DFT results

Compound  Symmetry  System  Method  Result
MnPt8Al2  C2/m, monoclinic  -  r2SCAN  Fermi-level DOS including spin-orbit effects 0.63 per eV per atom; cohesive energy per atom with spin-orbit coupling (SOC) 5.29 eV/atom
LiInZrS4  Imma, orthorhombic  -  r2SCAN  me*[010] 0.50 m_e; me*[001] 0.52 m_e; a-axis electron effective mass 0.52 m_e
film of indium(101) on LaPt2(111)  -  -  r2SCAN+rVV10  minimum atom–atom distance between film and substrate 2.79 angstrom; contact potential 0.0338 eV
In2SnSe4  Pnma, orthorhombic  -  HSE06 with spin-orbit coupling  ΔEg (smallest vertical gap minus band gap, HSE06 with SOC) 0.25 eV; SOC-induced band gap narrowing (HSE06) 0.03 eV
Ga2AlAsTe3  Cm, monoclinic  (010) surface plane, 4.1 Å thick film  HSE03  surface electron affinity χ 3.52 eV
Fr3LaBr6  P4_2/m, tetragonal  -  r2SCAN+rVV10  avg. Bader charge (Fr) 0.86 e; avg. Bader charge (La) 2.00 e; avg. Bader charge (Br) -0.76 e
CsICl6  R-3, rhombohedral  -  PBEsol  absorption edge at α = 10 μm⁻¹ 2.432 eV; reflectivity at 589 nm 24.57 %; index of refraction n for 589 nm light 2.966; absorption index k at 589 nm 0.001; index of refraction n for 193 nm light 1.401; absorption index k at 193 nm 0.000
MgZn3Sb3  R-3  -  r2SCAN  reflectivity (450 nm) 47 %; reflectivity (550 nm) 40 %; reflectivity (633 nm) 38 %; reflectivity (650 nm) 38 %
Pd8AlSb2  C2/m, monoclinic  -  r2SCAN  enthalpy of formation -0.50 eV/atom
Rb2PaO4  I4/mmm  -  r2SCAN  Fermi-level DOS including spin-orbit effects 0.46 per eV per atom
Cs2Bi2USe6  C2/m, monoclinic  -  r2SCAN+rVV10  m*_DOS (electrons) 14 m_e; NC (300 K) 1.3e+21 per cm³; energy separation to the next conduction band of the same spin 0.00 eV; effective mass of a hole (m*h) 28 m_e; hole DOS mass mdh 13 m_e; valence-band effective DOS at 300 K 1.2e+21 per cm³
SrGeS3  P2_1/c, monoclinic  -  derived from HSE06 and from an estimate of the branch point (r2SCAN+rVV10)  shifted branch point energy EBP above the conduction band edge -1.483 eV
Nb12VSn3  Pmmm, orthorhombic  -  r2SCAN  avg. Bader charge (Nb) 0.24 e; avg. Bader charge (V) 0.20 e; avg. Bader charge (Sn) -1.02 e
skutterudite BaRu4Sb12  -  -  r2SCAN  slope of ω(P) for the highest-energy phonon 5.1 cm-1/GPa; Grüneisen parameter of the highest-frequency mode 2.31; γ_min for phonon modes with ω ≥ 50 cm-1 0.0; bulk modulus of elasticity 100 GPa
SrTiF6·2H2O  P21/c  -  r2SCAN  2p orbital population per F atom (occupied states) 5.6; centre of gravity of the occupied F 2p states with respect to the top of the valence band -1.94 eV
cubic RuTe2  -  As replacing Te  r2SCAN with HSE06 band edges  E(+1/-1) - E_VBM 0.49 eV; E_CBM - E(+1/-1) 0.25 eV